First-principles data

## Ag2Al2TeSe3 (C2), Te vacancy
r²SCAN+rVV10 with HSE06 band edges results
number of unpaired electrons in the +2 charge state: 0.00
number of unpaired electrons in the 0 charge state: 0.00
number of unpaired electrons in the -1 charge state: 1
number of unpaired electrons in the -2 charge state: 0.00

## YTiIr2Ga (I-4m2)
r²SCAN results
intensity reflection coefficient at 450 nm: 52 %
intensity reflection coefficient at 550 nm: 54 %
intensity reflection coefficient at 633 nm: 45 %
intensity reflection coefficient at 650 nm: 45 %